When K2Mg2SbBi (P21/m) is calculated with HSE, the energy difference ΔE with respect to the P4mm ordered configuration is -0.349 meV/atom.